With r²SCAN, we obtain for Se_Si at the NiSi(001)/Si(001) interface (1.12×10¹⁴ per cm²) (remark: a nearly equal site gives another shift; an idealized interface; this method failed its lab check) a shift of the electron barrier (doped less clean) of -0.13 eV.
Calculations on C49-TiSi2(010)/Si(001):Ga_Si, interface site (1.69×10¹⁴ per cm²) with HSE (remark: a nearly equal site gives another shift; an idealized interface; the same calculation in r2SCAN failed its lab check) yield a shift of the electron barrier (doped less clean) of 0.22 eV.